Calculated properties

PET-OMAD-S (machine-learned potential) gives ordered Sc4GeNSe1.5S0.5 (space group C2/m, monoclinic) a lowest optical phonon at the zone centre (negative if imaginary) of 75.33 cm⁻¹.
r2SCAN gives MnNi15Al4 (space group P4/mmm) a shear modulus of 101 GPa, a Young's modulus of 258 GPa, a Poisson ratio of 0.28, a density of 7.87 g/cm³, a hydrostatic bulk modulus of 198 GPa and a universal anisotropy index of 1.3.
r2SCAN predicts that Ba2MnZn2As2O2 (space group I4/mmm, tetragonal) has a rms displacement along one axis at 0 K (Ba) of 0.037 Å, a rms displacement along one axis at 0 K (Mn) of 0.047 Å, a rms displacement along one axis at 0 K (Zn) of 0.048 Å, a rms displacement along one axis at 0 K (As) of 0.042 Å and a rms displacement along one axis at 0 K (O) of 0.064 Å.
r2SCAN and r2SCAN+rVV10 predicts that C6H3Li2N3O7 (space group P21, monoclinic) has an electronic permittivity of 2.64, an ionic permittivity of 2.40, a refractive index of 1.62, a birefringence of 0.241, a reflectance below the gap of 0.057 and an electronic polarisability of 18.0 Å³ per formula unit.